Computed values

Task: estimate the PET-OMat-S (machine-learned potential) result for molybdenum tetraboride [Immm, No. 71].
Answer: conventional cell volume (10 atoms) 85.59 Å³

Q: What does GGA-PBE give for MoTiSi4 [F222, No. 22]?
A: The unit cell volume (24 atoms) is 332.6 Å³ and the volume per atom is 13.86 Å³.

Q: What does r²SCAN+D3(BJ) give for Zr3S3SeTe2 [Cm, No. 8]?
A: The volume of the unit cell (Z = 2) is 474.8 Å³.

Q: What does PBE+D3(BJ) give for InB3N4 [P-6m2, No. 187]?
A: The volume of the conventional unit cell (Z = 1) is 95.44 Å³.

Q: What does GGA-PBEsol give for C15 Rh2Sr?
A: The unit-cell volume (24 atoms) is 443.0 Å³.

Task: estimate the vdW-DF3-opt1 result for Li3MgRu4Zn4 [Cm].
Answer: unit cell volume 320.0 Å³, number of formula units Z 2 and volume per atom 13.33 Å³

Q: What does r²SCAN+rVV10 give for BaHgO2 [R-3m]?
A: The unit-cell volume (hexagonal axes) is 281.0 Å³ and the number of formula units Z is 3.

Task: estimate the GGA-PBEsol result for BST50 [P4/mmm, No. 123].
Answer: unit-cell volume 122.4 Å³ and number of atoms in the cell 10

Q: What does r²SCAN give for Zr3Be4Si2 [P-62m]?
A: The volume of the unit cell (Z = 1) is 128.2 Å³.

Task: estimate the r²SCANh result for Ta3AuLu12O28 [P-1, No. 2].
Answer: unit cell volume (44 atoms) 551.8 Å³

Task: estimate the LDA result for ZnPb2Se2Te [I4/mmm, No. 139].
Answer: cell volume V (12 atoms) 306.0 Å³

Task: estimate the r²SCAN+D4 result for BaSb [P6_3/mmc, No. 194].
Answer: conventional cell volume (4 atoms) 174.4 Å³ and volume per atom 43.60 Å³

Q: What does r²SCAN give for CuGeBiTe [R3m, No. 160]?
A: The conventional cell volume (hexagonal axes, 12 atoms) is 343.1 Å³ and the volume per atom is 28.59 Å³.

Task: estimate the mBEEF result for ordered In0.8Al0.2Sb [Imm2, No. 44].
Answer: unit cell volume (20 atoms) 675.8 Å³

Q: What does vdW-DF-cx give for Na5KH4F2 [Cmmm, No. 65]?
A: The unit cell volume is 370.9 Å³ and the number of atoms in the cell is 24.

Q: What does r²SCAN give for L10 AuCu [P4/mmm, No. 123]?
A: The unit cell volume is 29.06 Å³ and the number of atoms in the cell is 2.

Task: estimate the r²SCAN result for CuGe3Se4 [Pmn2_1, No. 31].
Answer: conventional cell volume (Z = 2) 367.4 Å³ and volume per atom 22.96 Å³

Q: What does PET-OMat-S (machine-learned potential) give for Ni2CoFe [P4/mmm, No. 123]?
A: The unit cell volume (4 atoms) is 43.99 Å³ and the volume per atom is 11.00 Å³.

Q: What does SevenNet-0 (machine-learned potential) give for HgBa3N2O [P4/mmm, No. 123]?
A: The volume of the unit cell (Z = 1) is 171.8 Å³.

Task: estimate the r²SCAN+D4 result for CdIBr [R3m, No. 160].
Answer: cell volume (hexagonal axes) 593.1 Å³ and number of atoms in the cell 18

Q: What does PET-MAD-S 1.6+D3(BJ) (machine-learned potential) give for In4PAsBiSb [Pm]?
A: The volume of the unit cell (Z = 1) is 248.2 Å³.

Q: What does r²SCAN give for Ta3NbSi2 [Cmcm]?
A: The unit cell volume is 386.4 Å³, the number of atoms in the cell is 24 and the volume per atom is 16.10 Å³.

Task: estimate the HSE06 result for Sn4Ge7Si [P3m1, No. 156].
Answer: cell volume 318.4 Å³, number of formula units Z 1 and volume per atom 26.53 Å³

Q: What does r²SCAN give for Sc2TiAlO6 [P4/mmm]?
A: The cell volume (10 atoms) is 102.9 Å³.

Task: estimate the r²SCAN result for gallium monoxide [P4_2/m, No. 84].
Answer: unit-cell volume 132.8 Å³, number of atoms in the cell 8 and volume per atom 16.60 Å³

Task: estimate the r²SCAN result for GaRhMo3V3 [R3, No. 146].
Answer: unit cell volume (hexagonal axes) 343.7 Å³, number of formula units Z 3 and volume per atom 14.32 Å³

Task: estimate the GGA-PBE result for AlInSb2 [R3m, No. 160].
Answer: cell volume (hexagonal axes) 398.6 Å³, number of formula units Z 3 and volume per atom 33.21 Å³

Q: What does GGA-PBEsol give for SnSi2GeO8 [P-1, No. 2]?
A: The volume of the conventional unit cell is 110.8 Å³ and the number of atoms in the cell is 12.

Task: estimate the SevenNet-l3i5 (machine-learned potential) result for AuPt4 [C2/m, No. 12].
Answer: cell volume V (Z = 2) 161.9 Å³ and volume per atom 16.19 Å³

Task: estimate the r²SCAN+rVV10, at 300 K with vibrations result for rock salt barium selenide.
Answer: volume of the conventional unit cell (Z = 4) 292.0 Å³

Task: estimate the GFN1-xTB (tight binding) result for ordered AlP0.5As0.5 [R3m, No. 160].
Answer: unit cell volume (hexagonal axes, 12 atoms) 257.4 Å³ and volume per atom 21.45 Å³

Task: estimate the LDA result for chalcopyrite CdSnP2 [I-42d].
Answer: unit-cell volume (Z = 4) 390.2 Å³